First-principles data

| formula | symmetry | method | result |
|---|---|---|---|
| Rb2LiCuCl6 | Fm-3m, No. 225 | DFT (r2SCAN) | conventional cell volume (40 atoms) 961.2 Å³ |
| TiIr | Cmmm, No. 65 | optB88-vdW | conventional cell volume (8 atoms) 120.4 Å³ |